{"compound": "Ag2AuBa2", "space_group": "C2/m", "method": "r²SCAN", "unscreened Drude plasma energy [eV]": 2.68, "minimum unscreened plasma energy over polarizations [eV]": 2.44, "lowest-energy plasmon [eV]": 7.46, "plasmonic quality factor −ε1/ε2 at 633 nm": 0.56, "solar absorptance at zero transmittance [%]": 45, "daylight transmission at 10 nm thickness [%]": 44}
{"compound": "V4GaC2Sb", "space_group": "P-6m2", "method": "r²SCAN", "unscreened Drude plasma energy [eV]": 3.66, "minimum unscreened plasma energy over polarizations [eV]": 2.26, "lowest-energy plasmon [eV]": 17.68, "solar absorptance at zero transmittance [%]": 42, "daylight transmission at 10 nm thickness [%]": 21, "bandwidth of hyperbolic dispersion [eV]": 0.00}